* monoclinic CoRh6Pt (C2/m): r2SCAN N(E_F) including spin-orbit coupling 1.22 per eV per atom, E_coh (SOC) 5.16 eV/atom
* monoclinic lanthanum(III) molybdate (La2Mo3O12) (C2/c), at 600 K: r2SCAN lattice thermal conductivity κ_L in the a direction 1.2 W/m-K, lattice thermal conductivity along the b axis 1.0 W/m-K, c-axis lattice thermal conductivity 0.98 W/m-K
* monoclinic Tl3Ce2CrSe6 (C2/m): r2SCAN+rVV10 mean Bader basin volume V_Bader of Tl 30.7 Å^3, mean Bader basin volume V_Bader of Ce 21.1 Å^3, mean Bader basin volume V_Bader of Cr 11.8 Å^3, mean Bader basin volume V_Bader of Se 32.1 Å^3
* cubic SrVO3 (Pm-3m): r2SCAN largest site-resolved magnetic moment 0.82 Bohr magnetons, saturation magnetisation μ_0M_s 0.21 T, absolute value of the spin polarization at E_F 99 %, lowest energy among non-FM spin configurations, referenced to FM 4 meV per magnetic atom